Compound  Space group  measured  Method  Remark  Result
Ag$_{5}$Te$_{2}$Se  C2/c  -  r2SCAN+rVV10  -  energy above hull 97 meV/atom; cohesive energy 2.94 eV/atom; states at Fermi level 0.51 per eV per atom; unenhanced Sommerfeld coefficient 9.68 mJ/(mol K²); density 7.20 g/cm³; formation energy with spin-orbit coupling 0.007 eV/atom
costibite CoSbS  Pmn2$_{1}$  density = 6.89 g/cm³ (costibite, calculated from X-ray cell)  DFT-r2SCAN  -  energy above hull 10 meV/atom; cohesive energy 3.77 eV/atom; states at Fermi level 0.04 per eV per atom; unenhanced Sommerfeld coefficient 0.30 mJ/(mol K²); density 6.92 g/cm³; formation energy with spin-orbit coupling -0.358 eV/atom
Ca2CoGa4Ge2  I4/mmm  -  DFT-r2SCAN  -  energy above hull 36 meV/atom; cohesive energy 3.56 eV/atom; states at Fermi level 0.23 per eV per atom; unenhanced Sommerfeld coefficient 4.86 mJ/(mol K²); density 5.49 g/cm³
Hf$_{4}$CN$_{3}$  Pm$\bar{3}$m  -  DFT-r2SCAN  -  energy above hull 13 meV/atom; cohesive energy 7.66 eV/atom; states at Fermi level 0.26 per eV per atom; unenhanced Sommerfeld coefficient 4.88 mJ/(mol K²); density 13.5 g/cm³; formation energy with spin-orbit coupling -1.726 eV/atom
intermetallic Sr$_{2}$Ir$_{3}$PtSn$_{4}$  P$\bar{4}$m2  -  DFT-r2SCAN  -  energy above hull 30 meV/atom; cohesive energy 4.95 eV/atom; states at Fermi level 0.67 per eV per atom; unenhanced Sommerfeld coefficient 15.7 mJ/(mol K²); density 10.5 g/cm³; formation energy with spin-orbit coupling -0.557 eV/atom
intermetallic Ho$_{2}$Ni$_{2}$Pb  Cmmm  -  DFT-r2SCAN  4f levels left out  energy above hull 0.0 meV/atom; states at Fermi level 0.58 per eV per atom; unenhanced Sommerfeld coefficient 6.85 mJ/(mol K²); density 10.73 g/cm³; formation energy with spin-orbit coupling -0.564 eV/atom
Fe2Pt5Ga  Pbam  -  DFT-r2SCAN  -  energy above hull 1 meV/atom; cohesive energy 5.49 eV/atom; states at Fermi level 0.45 per eV per atom; unenhanced Sommerfeld coefficient 8.48 mJ/(mol K²); density 16.55 g/cm³; formation energy with spin-orbit coupling -0.392 eV/atom
TiAgB  R-3m  -  DFT-r2SCAN  -  energy above hull 82 meV/atom; cohesive energy 5.09 eV/atom; states at Fermi level 0.45 per eV per atom; unenhanced Sommerfeld coefficient 3.18 mJ/(mol K²); density 7.01 g/cm³
BaPd2Zn5  Immm  -  DFT-r2SCAN  -  energy above hull 87 meV/atom; cohesive energy 2.56 eV/atom; states at Fermi level 0.45 per eV per atom; unenhanced Sommerfeld coefficient 8.48 mJ/(mol K²); density 7.25 g/cm³
chromium cobalt indium carbide CrCo$_{2}$InC  P4/mmm  -  DFT-r2SCAN  -  energy above hull 102 meV/atom; cohesive energy 4.49 eV/atom; states at Fermi level 0.59 per eV per atom; unenhanced Sommerfeld coefficient 7.00 mJ/(mol K²); density 8.35 g/cm³
intermetallic Nb$_{4}$MoRu$_{3}$  Pmmm  -  DFT-r2SCAN  -  energy above hull 37 meV/atom; cohesive energy 6.54 eV/atom; states at Fermi level 0.88 per eV per atom; unenhanced Sommerfeld coefficient 16.64 mJ/(mol K²); density 10.01 g/cm³
intermetallic CaAg$_{9}$Sn$_{2}$  R$\bar{3}$m  -  DFT-r2SCAN  -  energy above hull 107 meV/atom; cohesive energy 2.90 eV/atom; states at Fermi level 0.34 per eV per atom; unenhanced Sommerfeld coefficient 9.6 mJ/(mol K²); density 8.46 g/cm³; formation energy with spin-orbit coupling -0.033 eV/atom
intermetallic Ni$_{5}$Ga$_{6}$  Immm  -  DFT-r2SCAN  -  energy above hull 43 meV/atom; cohesive energy 4.03 eV/atom; states at Fermi level 0.40 per eV per atom; unenhanced Sommerfeld coefficient 10.3 mJ/(mol K²); density 8.51 g/cm³
lanthanum rhodium iridium boride La$_{2}$Rh$_{3}$Ir$_{3}$B$_{4}$  P2/m  -  DFT-r2SCAN  -  energy above hull 47 meV/atom; cohesive energy 6.58 eV/atom; states at Fermi level 0.41 per eV per atom; unenhanced Sommerfeld coefficient 11.6 mJ/(mol K²); density 12.13 g/cm³; formation energy with spin-orbit coupling -0.712 eV/atom
intermetallic Ba$_{8}$GaSn$_{2}$  C2/m  -  DFT-r2SCAN  -  energy above hull 33 meV/atom; cohesive energy 2.81 eV/atom; states at Fermi level 0.31 per eV per atom; unenhanced Sommerfeld coefficient 8.1 mJ/(mol K²); density 4.64 g/cm³
intermetallic Sr$_{2}$Rh$_{4}$AgSn$_{3}$  P$\bar{4}$m2  -  DFT-r2SCAN  -  energy above hull 30 meV/atom; cohesive energy 4.35 eV/atom; states at Fermi level 0.40 per eV per atom; unenhanced Sommerfeld coefficient 9.4 mJ/(mol K²); density 8.01 g/cm³; formation energy with spin-orbit coupling -0.548 eV/atom
intermetallic Ni$_{3}$Ga$_{4}$  Ia$\bar{3}$d  -  DFT-r2SCAN  -  energy above hull 13 meV/atom; cohesive energy 4.02 eV/atom; states at Fermi level 0.39 per eV per atom; unenhanced Sommerfeld coefficient 6.44 mJ/(mol K²); density 8.29 g/cm³
barium telluride Ba$_{2}$Te$_{3}$  I4$_{1}$/amd  -  r2SCAN+rVV10  -  energy above hull 78 meV/atom; cohesive energy 4.02 eV/atom; states at Fermi level 0.65 per eV per atom; unenhanced Sommerfeld coefficient 7.65 mJ/(mol K²); density 5.86 g/cm³; formation energy with spin-orbit coupling -1.632 eV/atom
W3Pt11  Amm2  -  DFT-r2SCAN  -  energy above hull 27 meV/atom; cohesive energy 6.43 eV/atom; states at Fermi level 0.65 per eV per atom; unenhanced Sommerfeld coefficient 21.6 mJ/(mol K²); density 21 g/cm³; formation energy with spin-orbit coupling -0.232 eV/atom
manganese aluminum boride MnAlB  C2/m  -  DFT-r2SCAN  -  energy above hull 143 meV/atom; cohesive energy 4.53 eV/atom; states at Fermi level 0.05 per eV per atom; unenhanced Sommerfeld coefficient 0.33 mJ/(mol K²); density 4.93 g/cm³
intermetallic Sc$_{5}$Ir$_{4}$Al  P4/mmm  -  DFT-r2SCAN  -  energy above hull 37 meV/atom; cohesive energy 6.22 eV/atom; states at Fermi level 0.33 per eV per atom; unenhanced Sommerfeld coefficient 7.7 mJ/(mol K²); density 9.93 g/cm³; formation energy with spin-orbit coupling -0.981 eV/atom
intermetallic La$_{2}$In  Pnma  -  DFT-r2SCAN  -  energy above hull 4 meV/atom; cohesive energy 3.91 eV/atom; states at Fermi level 0.98 per eV per atom; unenhanced Sommerfeld coefficient 6.96 mJ/(mol K²); density 6.53 g/cm³
Ag4Br2ClF2  C2/m  -  DFT-r2SCAN  -  energy above hull 5 meV/atom; cohesive energy 2.70 eV/atom; states at Fermi level 0.39 per eV per atom; unenhanced Sommerfeld coefficient 8.28 mJ/(mol K²); density 5.85 g/cm³
intermetallic CoRh  P4/mmm  -  DFT-r2SCAN  -  energy above hull 48 meV/atom; cohesive energy 5.06 eV/atom; states at Fermi level 0.80 per eV per atom; unenhanced Sommerfeld coefficient 3.76 mJ/(mol K²); density 10.55 g/cm³
ScZr2AuN  P4/mmm  -  DFT-r2SCAN  -  energy above hull 42 meV/atom; cohesive energy 5.89 eV/atom; states at Fermi level 0.31 per eV per atom; unenhanced Sommerfeld coefficient 3.70 mJ/(mol K²); density 8.44 g/cm³; formation energy with spin-orbit coupling -1.189 eV/atom
cobalt manganese selenide CoMn$_{2}$Se$_{4}$  C2/m  -  DFT-r2SCAN  -  energy above hull 68 meV/atom; cohesive energy 3.66 eV/atom; states at Fermi level 0.37 per eV per atom; unenhanced Sommerfeld coefficient 6.09 mJ/(mol K²); density 6.10 g/cm³
Ga2Al3O8  C2/m  -  DFT-r2SCAN  -  energy above hull 94 meV/atom; cohesive energy 5.63 eV/atom; states at Fermi level 0.25 per eV per atom; unenhanced Sommerfeld coefficient 7.7 mJ/(mol K²); density 4.57 g/cm³
molybdenum aluminum silicide Mo$_{6}$AlSi  Pm$\bar{3}$  -  DFT-r2SCAN  -  energy above hull 0.0 meV/atom; cohesive energy 5.56 eV/atom; states at Fermi level 0.48 per eV per atom; unenhanced Sommerfeld coefficient 9.04 mJ/(mol K²); density 8.82 g/cm³
intermetallic MoNi$_{4}$Rh  C2/m  -  DFT-r2SCAN  -  energy above hull 86 meV/atom; cohesive energy 4.95 eV/atom; states at Fermi level 0.93 per eV per atom; unenhanced Sommerfeld coefficient 13.14 mJ/(mol K²); density 10.14 g/cm³
intermetallic Zr$_{4}$RhCu  Cmmm  -  DFT-r2SCAN  -  energy above hull 15 meV/atom; cohesive energy 5.71 eV/atom; states at Fermi level 0.49 per eV per atom; unenhanced Sommerfeld coefficient 6.90 mJ/(mol K²); density 7.62 g/cm³
lanthanum scandium germanide La$_{5}$Sc$_{4}$Ge$_{4}$  I4/m  -  DFT-r2SCAN  -  energy above hull 60 meV/atom; cohesive energy 4.65 eV/atom; states at Fermi level 0.75 per eV per atom; unenhanced Sommerfeld coefficient 23.0 mJ/(mol K²); density 5.51 g/cm³
strontium lanthanum selenide SrLaSe$_{2}$  P4/mmm  -  r2SCAN+rVV10  -  energy above hull 38 meV/atom; cohesive energy 5.19 eV/atom; states at Fermi level 0.36 per eV per atom; unenhanced Sommerfeld coefficient 3.40 mJ/(mol K²); density 5.52 g/cm³